We ran r2SCAN+rVV10 on hexagonal LiAlGeO4 (P6_422, hexagonal) and found that its frequency of the lowest Γ-point optical mode is -56 cm-1 and its highest Γ-point phonon frequency including LO–TO splitting is 1010 cm-1. When tetragonal Ca3SnSe4 (P4/mmm, tetragonal) is calculated with r2SCAN+rVV10, the frequency of the lowest Γ-point optical mode is 37 cm-1 and the highest Γ-point phonon frequency including LO–TO splitting is 252 cm-1. When Rb2PtAs2 (Cmcm) is calculated with r2SCAN+rVV10, the frequency of the lowest Γ-point optical mode is 32 cm-1 and the highest Γ-point phonon frequency including LO–TO splitting is 292 cm-1. When monoclinic TlSbP2Se6 (P2_1, monoclinic) is calculated with r2SCAN+rVV10, the frequency of the lowest Γ-point optical mode is 32 cm-1, the highest Γ-point phonon frequency including LO–TO splitting is 514 cm-1 and the average polar-mode frequency ⟨ω⟩ is 55 cm-1. We ran r2SCAN+rVV10 on rhombohedral Sr2SbI (R-3m, rhombohedral) and found that its frequency of the lowest Γ-point optical mode is 56 cm-1 and its highest Γ-point phonon frequency including LO–TO splitting is 171 cm-1. When rhombohedral Na2AgBiBr6 (R3, rhombohedral) is calculated with r2SCAN+rVV10, the frequency of the lowest Γ-point optical mode is 40 cm-1 and the highest Γ-point phonon frequency including LO–TO splitting is 195 cm-1. When triclinic RbB2F7 (P1, triclinic) is calculated with r2SCAN+rVV10, the frequency of the lowest Γ-point optical mode is 27 cm-1 and the highest Γ-point phonon frequency including LO–TO splitting is 1311 cm-1. When NaBeF3 (Cc) is calculated with r2SCAN+rVV10, the frequency of the lowest Γ-point optical mode is 91 cm-1 and the highest Γ-point phonon frequency including LO–TO splitting is 1069 cm-1.